DFT results

With r2SCAN meta-GGA, we obtain for B1 In1 Ni2 Ru1 [P4/mmm] an energy above hull of 52 meV/atom, a cohesive energy of 5.04 eV/atom, a states at Fermi level of 0.20 per eV per atom, an unenhanced Sommerfeld coefficient of 2.40 mJ/(mol K²) and a density of 9.23 g/cm³.